Computed values

DFT (r2SCAN) gives NaHf2(AsO4)3 [R-3c] an absolute value of the nuclear quadrupole coupling constant of hafnium of 164 MHz, a highest-frequency Hf NQR line of 35.2 MHz, a main component Vzz of the EFG tensor at As of 1.87 ×10²¹ V/m², an asymmetry parameter of the electric field gradient at As of 0.06, an absolute value of the nuclear quadrupole coupling constant of arsenic of 14.1 MHz and a highest-frequency As NQR line of 7.03 MHz.
r²SCAN+rVV10 predicts that RbTaOBr4 [C2] has an absolute value of the nuclear quadrupole coupling constant of tantalum of 4231 MHz, a highest-frequency Ta NQR line of 906 MHz, a main component Vzz of the EFG tensor at O of -0.95 ×10²¹ V/m², an asymmetry parameter of the electric field gradient at O of 0.66, an absolute value of the nuclear quadrupole coupling constant of oxygen of 0.587 MHz and a highest-frequency O NQR line of 0.164 MHz.
r²SCAN+rVV10 predicts that Cs4GeSb2Cl12 [R-3m] has an absolute value of the nuclear quadrupole coupling constant of antimony of 86.6 MHz and a highest-frequency Sb NQR line of 26.0 MHz.
DFT (r2SCAN) gives MnPd3Al [Cmcm] an absolute value of the nuclear quadrupole coupling constant of aluminum of 1.29 MHz and a highest-frequency Al NQR line of 0.382 MHz.